First-principles data

| Formula | Functional | Remark | Result |
|---|---|---|---|
| PtTeSe/HfSeS van der Waals heterostructure | HSE06 with r²SCAN's spin-orbit shift | - | theoretical energy gap of HfSeS 1.411 eV; theoretical energy gap of PtTeSe 1.131 eV |
| Mo0.5W0.5Te2 on In2Se3-oct | HSE06 with r²SCAN's spin-orbit shift | unreliable, as it has next to no gap | theoretical energy gap of In₂Se₃-oct 1.50 eV; theoretical energy gap of Mo₀.₅W₀.₅Te₂ 1.29 eV |
| PtSe₂/Bi₂Se₃ van der Waals heterostructure | HSE06 with r²SCAN's spin-orbit shift | - | theoretical energy gap of Bi₂Se₃ 0.915 eV; theoretical energy gap of PtSe₂ 1.74 eV |
| WS₂/WSTe van der Waals heterostructure | HSE06 with r²SCAN's spin-orbit shift | - | theoretical energy gap of WSTe 1.65 eV; theoretical energy gap of WS₂ 2.04 eV |
| PtSeTe/WSeS van der Waals heterostructure | HSE06 with r²SCAN's spin-orbit shift | - | theoretical energy gap of WSeS 1.904 eV; theoretical energy gap of PtSeTe 1.131 eV |
| HfS2 on WS2 | HSE06 with r²SCAN's spin-orbit shift | - | theoretical energy gap of WS₂ 2.044 eV; theoretical energy gap of HfS₂ 2.007 eV |
| SrFI on PtSTe | HSE06 with r²SCAN's spin-orbit shift | - | theoretical energy gap of PtSTe 1.23 eV; theoretical energy gap of SrFI 5.42 eV |
| InSe on WSe2 | HSE06 with r²SCAN's spin-orbit shift | - | theoretical energy gap of WSe₂ 1.720 eV; theoretical energy gap of InSe 2.388 eV |
| WSeS on Mo0.5W0.5Se2 | HSE06 with r²SCAN's spin-orbit shift | - | theoretical energy gap of Mo₀.₅W₀.₅Se₂ 1.759 eV; theoretical energy gap of WSeS 1.904 eV |
| HfSSe/MoₓW₁₋ₓS₂ (x = 0.75) van der Waals heterostructure | HSE06 with r²SCAN's spin-orbit shift | - | theoretical energy gap of Mo₀.₇₅W₀.₂₅S₂ 2.06 eV; theoretical energy gap of HfSSe 1.41 eV |
| Mo0.25W0.75Se2 on PtTeSe | HSE06 with r²SCAN's spin-orbit shift | - | theoretical energy gap of PtTeSe 1.131 eV; theoretical energy gap of Mo₀.₂₅W₀.₇₅Se₂ 1.741 eV |
| HfNCl/In2Se3-oct van der Waals heterostructure | HSE06 with r²SCAN's spin-orbit shift | - | theoretical energy gap of In₂Se₃-oct 1.50 eV; theoretical energy gap of HfNCl 3.37 eV |
| CaI₂/WSe₂ van der Waals heterostructure | HSE06 with r²SCAN's spin-orbit shift | - | theoretical energy gap of WSe₂ 1.72 eV; theoretical energy gap of CaI₂ 4.65 eV |
| In2Se3-tet/SnSe₂ van der Waals heterostructure | HSE06 with r²SCAN's spin-orbit shift | unreliable, as it has next to no gap | theoretical energy gap of SnSe₂ 1.452 eV; theoretical energy gap of In₂Se₃-tet 1.504 eV |
| SnS2 on BiOI | HSE06 with r²SCAN's spin-orbit shift | - | theoretical energy gap of BiOI 2.01 eV; theoretical energy gap of SnS₂ 2.46 eV |
| WSTe/MoSSe van der Waals heterostructure | HSE06 with r²SCAN's spin-orbit shift | - | theoretical energy gap of MoSSe 1.938 eV; theoretical energy gap of WSTe 1.649 eV |